DFT results

We ran DFT-r2SCAN on the interface between AuAl$_{2}$ and InAlAs$_{2}$ (001) and found that its γ$_{int}$ is 0.772 J/m2. When Mg$_{2}$SrSi$_{2}$ (I4/mmm) is calculated with DFT-r2SCAN, the Sr 4d PDOS at E$_{F}$ (states/eV/Sr atom) is 0.27 and the Si 3p PDOS at E$_{F}$ (states/eV/Si atom) is 0.25.